Computed values

crystal; symmetry; functional; absorption of a small sphere in water (400 to 700 nm) [μm²/μm³]; absorption of a small sphere in water (700 to 1350 nm) [μm²/μm³]
Sr3Ni2Cu2P4; P-3m1; DFT-r2SCAN; 18; 9.1
tetragonal ZrHf2Mg; P4mm, #99; DFT-r2SCAN; 15; 4.1